First-principles data

compound  symmetry  system  theory  result
rutile germanium(IV) oxide  #136  Al–Si defect pair (Al$_{Ge}$–Si$_{Ge}$)  DFT-r2SCAN  minimum energy found with respect to the nearest pair for charge -1 and defect–defect distance 4.41 Å -0.01 eV
zinc-blende gallium(III) antimonide  -  Be–Be defect pair (Be$_{Ga}$–Be$_{Ga}$)  DFT-r2SCAN  minimum energy found with respect to the nearest pair for charge -2 and defect–defect distance 6.13 Å -0.09 eV
C-type scandium sesquioxide  -  Zr–vacancy defect pair (Zr$_{Sc}$–Vac$_{O}$)  DFT-r2SCAN  minimum energy found with respect to the nearest pair for charge +3 and defect–defect distance 3.68 Å -0.43 eV; minimum energy found with respect to the nearest pair for charge +3 and defect–defect distance 3.9 Å -0.45 eV; minimum energy found with respect to the nearest pair for charge +3 and defect–defect distance 4.16 Å -0.49 eV; minimum energy found with respect to the nearest pair for charge +3 and defect–defect distance 4.17 Å -0.49 eV; minimum energy found with respect to the nearest pair for charge +3 and defect–defect distance 4.18 Å -0.44 eV; minimum energy found with respect to the nearest pair for charge +3 and defect–defect distance 4.2 Å -0.42 eV
monoclinic hafnium(IV) oxide  -  F–Zr defect pair (F$_{O}$–Zr$_{Hf}$)  DFT-r2SCAN  minimum energy found with respect to the nearest pair for charge +1 and defect–defect distance 3.57 Å 0.01 eV; minimum energy found with respect to the nearest pair for charge +1 and defect–defect distance 3.73 Å 0.01 eV; minimum energy found with respect to the nearest pair for charge +1 and defect–defect distance 3.92 Å 0.02 eV; minimum energy found with respect to the nearest pair for charge +1 and defect–defect distance 4.28 Å 0.01 eV; minimum energy found with respect to the nearest pair for charge +1 and defect–defect distance 4.52 Å 0.01 eV; minimum energy found with respect to the nearest pair for charge +1 and defect–defect distance 4.77 Å 0.01 eV